Computed values

- RbRh5S8 (space group C2/m): r2SCAN meta-GGA electron effective mass m* 2.10 mₑ
- C₇H₆NNaO₃S₂ (space group #19): r²SCAN+rVV10 shifted to the HSE06 gap direct absorption edge (α = 1 μm⁻¹) 3.58 eV, calculated absorption onset energy minus bandgap 0.08 eV, direct absorption edge (α = 10 μm⁻¹) 3.78 eV, α_dir(589 nm) 0.00 per μm, ideal solar cell efficiency for a 0.5 μm thick absorber with direct absorption only 1.0 %
- Mg3PdAu2 (space group P4/mmm): r2SCAN meta-GGA ε″ (interband, 3 eV) 4.2, ε″ (interband, 5 eV) 2.6
- four-layer hexagonal BaRuO₃: r2SCAN meta-GGA worst-axis resistivity scaling figure of merit ρ_0 × λ 92.9 ×10⁻¹⁶ Ω m²
- KCoFe2Br8 (space group P1): r²SCAN+U+rVV10 magnetization 0.19 T
- BaCa₂Ir (space group #63): r²SCAN+rVV10 magnitude of e²qQ/h at the Ca site 1.87 MHz, position of the highest-frequency peak in the calcium NQR spectrum 0.400 MHz
- MgTiZn₆ (space group #123): r2SCAN meta-GGA stiffness coefficient c11 137 GPa, stiffness coefficient c12 44.7 GPa, stiffness coefficient c13 83.9 GPa, stiffness coefficient c33 94.8 GPa, stiffness coefficient c44 50.5 GPa, stiffness coefficient c66 47.5 GPa
- Sr2Ag2Ge (space group C2/c): r2SCAN meta-GGA calculated band gap E_g 0.0 eV
- NaBaBi (space group #189): r²SCAN+rVV10 m_e* in the ab plane 0.12 mₑ, c-axis electron effective mass 0.18 mₑ
- sodalite-type Ca₄Al₆O₁₂Te, T = 600 K: r2SCAN meta-GGA median phonon mean free path for heat conduction 1.4 nm, median v_g (heat carriers) 2.4 km/s, thermal-conductivity-weighted median phonon lifetime 0.62 ps
- Na₃Tl₃FeO₈ (space group #12): HSE06 hybrid DFT calculated band gap E_g 2.0 eV
- LiCmTiO₄ (space group #129): r2SCAN meta-GGA O 2p orbital occupancy per atom 4.9, band center ε_2p − E_VBM of occupied O states -3.17 eV
- CsAu(100)/Pb₂ZrTiO₆(110) [perovskite (100)] interface: r²SCAN+rVV10 with HSE06 band edges valence band offset ΔE_v (positive if lower in Pb₂ZrTiO₆) 1.40 eV
- HfTiO4 (space group R3): HSE06 hybrid DFT calculated E_g^dir 4.29 eV
- Mn2IrRh2PtAl2 (space group P-4m2), P-4m2 order with 100% unlike pairs: r2SCAN meta-GGA magnetic moment 1.1 μB/atom
- BaCa₂YAu₄ (space group #166): r2SCAN meta-GGA reflectivity at 450 nm 30 %, reflectivity at 550 nm 54 %, reflectivity at 633 nm 52 %, reflectivity at 650 nm 55 %
- LaMo₂Si₂C (space group #123): r2SCAN meta-GGA modulus of rigidity 109 GPa, E 270 GPa
- LuAlO₃ (space group #194): r2SCAN meta-GGA electron effective mass m* 0.40 mₑ
- ordered CsLaZn₀.₅Cd₀.₅Te₃ (space group #38): r2SCAN meta-GGA lattice parameter a 12.27 Å, unit-cell edge length b 4.640 Å, unit cell dimension c 17.03 Å, ρ 5.094 g cm⁻³, mean distance to the closest neighbouring atom 3.026 Å
- Ga4SnS7 (space group Pc), on the r2SCAN structure: DD-r²SCANH with spin-orbit coupling calculated E_g^dir 3.99 eV; vs lab value: band gap 3.1 eV (monoclinic)
- Rh₂Au₃ (space group #139): WC calculated band gap E_g 0.0 eV
- Mn₂Fe₃Ni₂ (space group #107), -2% isotropic strain within the (110) plane: DFT (PBEsol) (remark: doubtful) strain perpendicular to the (110) plane 1.642 %
- La2Pt6GeB (space group I4mm): r2SCAN meta-GGA worst-axis resistivity scaling figure of merit ρ_0 × λ 25.2 ×10⁻¹⁶ Ω m²
- Co₃Al₂Ge₂ (space group #71), -1% isotropic strain within the (100) plane: AM05 average DOS within approximately ±0.2 eV of the Fermi level 0.493 states/eV per atom
- Ca₃PtP₂ (space group #62): r2SCAN meta-GGA Pt 5d orbital occupancy per atom 9.3, band center ε_5d − E_VBM of occupied Pt states -3.62 eV, P 3p orbital occupancy per atom 4.6, band center ε_3p − E_VBM of occupied P states -2.91 eV
- Zr₄W₂Ga₃C₃ (space group #15): r2SCAN meta-GGA d_NN(W–C) 2.10 Å, d_NN(Zr–C) 2.29 Å, smallest gallium–gallium separation d_min 2.67 Å
- Sr₂RhAl₃ (space group #194): r2SCAN meta-GGA volume-normalised absorption cross-section of a small spherical particle in water over 400–700 nm 18 μm²/μm³, volume-normalised absorption cross-section of a small spherical particle in water over 700–1350 nm 7.0 μm²/μm³
- Mo₃Te₄(01-12) deposited on AgCd₂GaS₄(100): r²SCAN+rVV10 with HSE06 band edges (remark: this method failed a lab check: a barrier's change between two metals on one substrate) Schottky barrier Φ_n 0.932 eV, Schottky barrier Φ_p 1.29 eV
- Rb₃Nb(O₂)₄ (space group #121), mobile electrons: HSE06 + SOC thermopower at 300 K for a doping level of 1e+18 cm⁻³ -597 uV/K, thermopower at 300 K for a doping level of 1e+19 cm⁻³ -399 uV/K, thermopower at 300 K for a doping level of 1e+20 cm⁻³ -210 uV/K, thermopower at 300 K for a doping level of 1e+21 cm⁻³ -64 uV/K
- Al(100) on a SrS(100) substrate: r²SCAN+rVV10 (remark: this method failed a lab check: work of separation) work of separation 0.546 J/m2
- AlMo₃O₆ (space group #148): r2SCAN meta-GGA ρ 6.76 g cm⁻³, E_coh per atom 5.95 eV per atom, N(E_F) 0.036 per eV per atom
- TcSi (space group P213): r2SCAN meta-GGA L* value 75, CIE a* 0.00, b* 3, C* 3